Calculated properties

r2SCAN gives ScAg$_{3}$Zn$_{8}$ (P3m1) an optical absorption per unit volume of a small spherical particle in water between 400 and 700 nm of 14 μm²/μm³ and an optical absorption per unit volume of a small spherical particle in water between 700 and 1350 nm of 3.7 μm²/μm³. r2SCAN gives Y$_{7}$Ge$_{3}$N$_{2}$ (Cmmm) an optical absorption per unit volume of a small spherical particle in water between 400 and 700 nm of 15 μm²/μm³ and an optical absorption per unit volume of a small spherical particle in water between 700 and 1350 nm of 8.8 μm²/μm³. r2SCAN gives In$_{8}$Sn$_{3}$ (C2/m) an optical absorption per unit volume of a small spherical particle in water between 400 and 700 nm of 4.5 μm²/μm³ and an optical absorption per unit volume of a small spherical particle in water between 700 and 1350 nm of 1.5 μm²/μm³. r2SCAN predicts that LaMg9Ga3 (C2/m) has an optical absorption per unit volume of a small spherical particle in water between 400 and 700 nm of 11 μm²/μm³ and an optical absorption per unit volume of a small spherical particle in water between 700 and 1350 nm of 2.5 μm²/μm³.